First-principles data

Rb4Cu6O5 (space group P-62c) was studied in r²SCAN+U, where its cell volume equals 569.1 Å³ and its number of atoms in the cell equals 30.
CdPb₅Se₆ (space group C2/m, no. 12) was studied in r²SCAN, where its cell volume (Z = 2) equals 682.3 Å³.
Within rSCAN, CdAl4O7 (space group C2/c) is found to have a cell volume (48 atoms) of 582.5 Å³ and a volume per atom of 12.14 Å³.
Within LDA, GeO₂Pb (space group Cm, no. 8) is found to have a cell volume (16 atoms) of 258.4 Å³.